DFT results

## MgCdSeTe in Cc, #9
r2SCAN results
orientationally averaged effective hole mass (harmonic average): 0.398 mₑ

## BaGaTaO5 in C2/c, #15
r2SCAN results
vibrational free energy at 50 K: 63 meV/atom
vibrational free energy at 100 K: 61 meV/atom
vibrational free energy at 200 K: 50 meV/atom
vibrational free energy at 298 K: 31 meV/atom
vibrational free energy at 600 K: -63 meV/atom
vibrational free energy at 1000 K: -243 meV/atom

## WMnP2 in P63/mmc
r2SCAN results
remark: metallic, and in good metals electrons carry most of the heat
B/G: 1.25
longitudinal speed of sound: 5.89 km s⁻¹
transverse elastic wave velocity vt: 3.67 km s⁻¹
Debye velocity: 4.04 km s⁻¹
TD: 500 K
minimum lattice thermal conductivity κ_min: 1.3 W/m·K

## Mg3In5 in I4/mmm, #139
r2SCAN results
imaginary part of the interband dielectric function at 0.5 eV: 157
imaginary part of the interband dielectric function at 0.75 eV: 69
imaginary part of the interband dielectric function at 1 eV: 69
imaginary part of the interband dielectric function at 1.25 eV: 33
imaginary part of the interband dielectric function at 1.5 eV: 25
imaginary part of the interband dielectric function at 2 eV: 20

## LaRh3 in R-3m, #166
r2SCAN results
volume-normalised absorption cross-section of a small spherical particle in water over 400–700 nm: 13 μm²/μm³
volume-normalised absorption cross-section of a small spherical particle in water over 700–1350 nm: 3.3 μm²/μm³

## RbTlSn2Cl6 in R3, #146, lattice parameters set to RbTlPb2Cl6 values
r2SCAN results
lowest optical-branch frequency at the BZ center (negative for an imaginary mode): 33.93 cm-1

## Mg2PdSn in Pmmn, #59
r2SCAN results
imaginary part of the interband dielectric function at 0.5 eV: 57
imaginary part of the interband dielectric function at 0.75 eV: 40
imaginary part of the interband dielectric function at 1 eV: 32
imaginary part of the interband dielectric function at 1.25 eV: 35
imaginary part of the interband dielectric function at 1.5 eV: 43
imaginary part of the interband dielectric function at 2 eV: 25

## K3DySi2O7 in P63/mcm, #193
r2SCAN results
electron effective mass: 0.58 mₑ